compound  symmetry  method  result  expt.
gamma-MnO(OH)  P21/c  DFT (PBEsol)  density 4.50 g/cm³  density 4.33 g/cm³ (manganite, given as specific gravity)
KAg₂SbS₄  I4̄2m  r2SCAN+rVV10  density 4.26 g/cm³; cohesive energy 3.27 eV/atom  -
La2ReO5  I4/m  DFT (r2SCAN)  density 7.49 g/cm³; energy above competing phases -48 meV/atom; cohesive energy 6.77 eV/atom  -
ScPt2  Fd-3m  DFT (r2SCAN)  density 13.87 g/cm³; cohesive energy 6.14 eV/atom; states at Fermi level 0.82 per eV per atom  -